{"formula": "2H-AlP", "xc": "the study of doping limits (r2SCAN, against HSE06's band edges)", "p-type doping limit above the VBM [eV]": -0.33, "n-type doping limit below the conduction band minimum [eV]": -0.53, "larger of the n-type and p-type doping limits [eV]": -0.33}